{"compound": "Bi6SnO12", "space_group": "R-3", "method": "r²SCAN", "energy above the convex hull [meV atom⁻¹]": 96, "atomization energy per atom [eV per atom]": 3.93, "Fermi-level density of states [per eV per atom]": 0.44, "bare linear specific-heat coefficient γ_b [mJ/(mol K²)]": 19.8, "ρ_calc [g/cc]": 9.06, "formation energy per atom including spin-orbit coupling [eV per atom]": -1.086}
{"compound": "hexagonal TiNiB4", "space_group": "P6/mmm", "method": "r²SCAN", "energy above the convex hull [meV atom⁻¹]": 107, "atomization energy per atom [eV per atom]": 6.22, "Fermi-level density of states [per eV per atom]": 0.05, "bare linear specific-heat coefficient γ_b [mJ/(mol K²)]": 0.72, "ρ_calc [g/cc]": 5.22}
{"compound": "V13Ga3", "space_group": "Amm2", "method": "r²SCAN", "energy above the convex hull [meV atom⁻¹]": 16, "atomization energy per atom [eV per atom]": 4.52, "Fermi-level density of states [per eV per atom]": 0.77, "bare linear specific-heat coefficient γ_b [mJ/(mol K²)]": 29.0, "ρ_calc [g/cc]": 6.57}
{"compound": "monoclinic Ba2SrIn2", "space_group": "C2/m", "method": "r²SCAN", "energy above the convex hull [meV atom⁻¹]": 21, "atomization energy per atom [eV per atom]": 2.60, "Fermi-level density of states [per eV per atom]": 0.61, "bare linear specific-heat coefficient γ_b [mJ/(mol K²)]": 7.20, "ρ_calc [g/cc]": 4.91}
{"compound": "beta-MoB", "method": "r²SCAN", "energy above the convex hull [meV atom⁻¹]": 12, "atomization energy per atom [eV per atom]": 6.42, "Fermi-level density of states [per eV per atom]": 0.43, "bare linear specific-heat coefficient γ_b [mJ/(mol K²)]": 2.02, "ρ_calc [g/cc]": 8.61, "measured": "density = 8.4 g/cm³ (β); MoB (phase not stated): Sommerfeld coefficient = 2.32 mJ/(mol K²)"}
{"compound": "hexagonal PdCu3Ga3", "space_group": "P63/m", "method": "r²SCAN", "energy above the convex hull [meV atom⁻¹]": 61, "atomization energy per atom [eV per atom]": 3.68, "Fermi-level density of states [per eV per atom]": 0.23, "bare linear specific-heat coefficient γ_b [mJ/(mol K²)]": 3.85, "ρ_calc [g/cc]": 8.92}
{"compound": "tetragonal Zr3Rh2Au", "space_group": "P4/mmm", "method": "r²SCAN", "energy above the convex hull [meV atom⁻¹]": 88, "atomization energy per atom [eV per atom]": 5.92, "Fermi-level density of states [per eV per atom]": 0.90, "bare linear specific-heat coefficient γ_b [mJ/(mol K²)]": 12.72, "ρ_calc [g/cc]": 10.17, "formation energy per atom including spin-orbit coupling [eV per atom]": -0.706}
{"compound": "monoclinic CePuBr5", "space_group": "P21/m", "method": "r2SCAN+rVV10", "energy above the convex hull [meV atom⁻¹]": 2, "atomization energy per atom [eV per atom]": 4.24, "Fermi-level density of states [per eV per atom]": 0.35, "bare linear specific-heat coefficient γ_b [mJ/(mol K²)]": 5.74, "ρ_calc [g/cc]": 5.90}
{"compound": "tetragonal LiZrP", "space_group": "I4/mmm", "method": "r²SCAN", "energy above the convex hull [meV atom⁻¹]": 0.0, "atomization energy per atom [eV per atom]": 4.68, "Fermi-level density of states [per eV per atom]": 0.40, "bare linear specific-heat coefficient γ_b [mJ/(mol K²)]": 2.85, "ρ_calc [g/cc]": 4.47}
{"compound": "orthorhombic ZrMoB3", "space_group": "Cmcm", "method": "r²SCAN", "energy above the convex hull [meV atom⁻¹]": 65, "atomization energy per atom [eV per atom]": 6.76, "Fermi-level density of states [per eV per atom]": 0.24, "bare linear specific-heat coefficient γ_b [mJ/(mol K²)]": 2.85, "ρ_calc [g/cc]": 7.11}
{"compound": "Zr4In5Ga2", "space_group": "P2/m", "method": "r²SCAN", "energy above the convex hull [meV atom⁻¹]": 61, "atomization energy per atom [eV per atom]": 4.11, "Fermi-level density of states [per eV per atom]": 0.48, "bare linear specific-heat coefficient γ_b [mJ/(mol K²)]": 12.4, "ρ_calc [g/cc]": 7.73}
{"compound": "rhombohedral Y2Ir3Cu", "space_group": "R-3m", "method": "r²SCAN", "energy above the convex hull [meV atom⁻¹]": 18, "atomization energy per atom [eV per atom]": 6.30, "Fermi-level density of states [per eV per atom]": 0.70, "bare linear specific-heat coefficient γ_b [mJ/(mol K²)]": 9.96, "ρ_calc [g/cc]": 13.04, "formation energy per atom including spin-orbit coupling [eV per atom]": -0.724}
{"compound": "hexagonal ScHfAl", "space_group": "P63/mmc", "method": "r²SCAN", "energy above the convex hull [meV atom⁻¹]": 60, "atomization energy per atom [eV per atom]": 4.96, "Fermi-level density of states [per eV per atom]": 0.88, "bare linear specific-heat coefficient γ_b [mJ/(mol K²)]": 6.18, "ρ_calc [g/cc]": 6.80, "formation energy per atom including spin-orbit coupling [eV per atom]": -0.302}
{"compound": "orthorhombic V12RhPt3", "space_group": "Pmmm", "method": "r²SCAN", "energy above the convex hull [meV atom⁻¹]": 3, "atomization energy per atom [eV per atom]": 5.37, "Fermi-level density of states [per eV per atom]": 1.06, "bare linear specific-heat coefficient γ_b [mJ/(mol K²)]": 39.8, "ρ_calc [g/cc]": 9.88, "formation energy per atom including spin-orbit coupling [eV per atom]": -0.466}
{"compound": "tetragonal MoMnRh2", "space_group": "I4/mmm", "method": "r²SCAN", "energy above the convex hull [meV atom⁻¹]": 62, "atomization energy per atom [eV per atom]": 5.18, "Fermi-level density of states [per eV per atom]": 0.80, "bare linear specific-heat coefficient γ_b [mJ/(mol K²)]": 7.56, "ρ_calc [g/cc]": 10.49}
{"compound": "Fe2NiGa", "space_group": "I4/mmm", "method": "r²SCAN", "energy above the convex hull [meV atom⁻¹]": 66, "atomization energy per atom [eV per atom]": 4.35, "Fermi-level density of states [per eV per atom]": 0.98, "bare linear specific-heat coefficient γ_b [mJ/(mol K²)]": 9.28, "ρ_calc [g/cc]": 8.38}
{"compound": "cubic ordered Ta0.5Nb0.5", "space_group": "Fd-3m", "method": "r²SCAN", "energy above the convex hull [meV atom⁻¹]": 10, "atomization energy per atom [eV per atom]": 7.19, "Fermi-level density of states [per eV per atom]": 1.32, "bare linear specific-heat coefficient γ_b [mJ/(mol K²)]": 3.12, "ρ_calc [g/cc]": 12.59, "formation energy per atom including spin-orbit coupling [eV per atom]": 0.004, "measured": "Ta0.5Nb0.5 (alloy, Im-3m): Sommerfeld coefficient = 6.3 mJ/(mol K²)"}
{"compound": "C14 W2Co3Si", "method": "r²SCAN", "energy above the convex hull [meV atom⁻¹]": 24, "atomization energy per atom [eV per atom]": 5.97, "Fermi-level density of states [per eV per atom]": 0.88, "bare linear specific-heat coefficient γ_b [mJ/(mol K²)]": 12.42, "ρ_calc [g/cc]": 13.4, "formation energy per atom including spin-orbit coupling [eV per atom]": -0.159}
{"compound": "tetragonal ordered Ga0.8Al0.2", "space_group": "P4/mmm", "method": "r²SCAN", "energy above the convex hull [meV atom⁻¹]": 94, "atomization energy per atom [eV per atom]": 2.90, "Fermi-level density of states [per eV per atom]": 0.38, "bare linear specific-heat coefficient γ_b [mJ/(mol K²)]": 0.89, "ρ_calc [g/cc]": 5.31}
{"compound": "cubic Sr2Au6Ga", "space_group": "Fm-3m", "method": "r²SCAN", "energy above the convex hull [meV atom⁻¹]": 43, "atomization energy per atom [eV per atom]": 3.58, "Fermi-level density of states [per eV per atom]": 0.27, "bare linear specific-heat coefficient γ_b [mJ/(mol K²)]": 5.76, "ρ_calc [g/cc]": 11.77, "formation energy per atom including spin-orbit coupling [eV per atom]": -0.565}
{"compound": "Sr2Ni3IrSb4", "space_group": "P-4m2", "method": "r²SCAN", "energy above the convex hull [meV atom⁻¹]": 47, "atomization energy per atom [eV per atom]": 4.04, "Fermi-level density of states [per eV per atom]": 0.66, "bare linear specific-heat coefficient γ_b [mJ/(mol K²)]": 15.4, "ρ_calc [g/cc]": 8.15, "formation energy per atom including spin-orbit coupling [eV per atom]": -0.548}
{"compound": "monoclinic Sc2Ni2Cu", "space_group": "C2/c", "method": "r²SCAN", "energy above the convex hull [meV atom⁻¹]": 13, "atomization energy per atom [eV per atom]": 4.64, "Fermi-level density of states [per eV per atom]": 0.60, "bare linear specific-heat coefficient γ_b [mJ/(mol K²)]": 7.10, "ρ_calc [g/cc]": 5.93}
{"compound": "cubic ScPdAuIn", "space_group": "F-43m", "method": "r²SCAN", "energy above the convex hull [meV atom⁻¹]": 33, "atomization energy per atom [eV per atom]": 4.26, "Fermi-level density of states [per eV per atom]": 0.48, "bare linear specific-heat coefficient γ_b [mJ/(mol K²)]": 4.52, "ρ_calc [g/cc]": 10.54, "formation energy per atom including spin-orbit coupling [eV per atom]": -0.784}
{"compound": "monoclinic K3Na2TeO6", "space_group": "C2/m", "method": "r²SCAN", "energy above the convex hull [meV atom⁻¹]": 51, "atomization energy per atom [eV per atom]": 3.52, "Fermi-level density of states [per eV per atom]": 0.81, "bare linear specific-heat coefficient γ_b [mJ/(mol K²)]": 22.9, "ρ_calc [g/cc]": 3.59, "formation energy per atom including spin-orbit coupling [eV per atom]": -1.515}